Hf5WCu2 in Fmmm
functional: MACE-MPA-0 (machine-learned potential)
unit cell volume (32 atoms): 601.2 Å³

chalcopyrite silver gallium disulfide in No. 122
functional: LDA
unit cell volume (Z = 4): 324.5 Å³

villiaumite (sodium fluoride)
functional: revPBE+D3(BJ)
unit cell volume (Z = 4): 100.8 Å³
volume per atom: 12.60 Å³

Y3Si2 in P4/mbm
functional: GGA-PBEsol
unit cell volume: 229.7 Å³
number of atoms in the cell: 10

pseudo-hollandite TlCr5Se8
functional: optB88-vdW
unit cell volume: 589.1 Å³
number of formula units Z: 2

Cl2 H3 Rb5 in No. 12
functional: PET-OMAD-S+D3(BJ) (machine-learned potential)
unit cell volume (Z = 2): 557.9 Å³

Ag1 Al1 Ni1 Zr1 in No. 187
functional: SevenNet-0 (machine-learned potential)
unit cell volume: 134.7 Å³
number of atoms in the cell: 8

Al2 In1 Y2 in No. 65
functional: r²SCAN
unit cell volume: 230.8 Å³
number of formula units Z: 2

LaYO3 in P-6m2
functional: optB88-vdW
unit cell volume: 103.7 Å³
number of atoms in the cell: 5

Pd6Cu6InSn2 in C2/m
functional: GGA-PBEsol
unit cell volume (Z = 2): 433.5 Å³

C5 Ta2 Zr3 in No. 166
functional: GGA-PBEsol
unit cell volume (hexagonal axes): 357.9 Å³
number of formula units Z: 3

FeNbTe4 in P2/m
functional: rev-vdW-DF2
unit cell volume: 152.6 Å³
number of atoms in the cell: 6

Ge1 Si7 in No. 8
functional: PET-MAD-S 1.6 (machine-learned potential)
unit cell volume: 327.2 Å³
number of formula units Z: 2

Ba1 N7 Si4 Yb1 in No. 186
functional: r²SCAN
unit cell volume: 308.6 Å³
number of atoms in the cell: 26

Ba1 Ga2 N4 Si1 in No. 121
functional: PET-MAD-S 1.6 (machine-learned potential)
unit cell volume (Z = 2): 206.8 Å³

Mg1 O2 Sn1 in No. 160
functional: PET-OMat-S (machine-learned potential)
unit cell volume (hexagonal axes, 24 atoms): 379.8 Å³
volume per atom: 15.82 Å³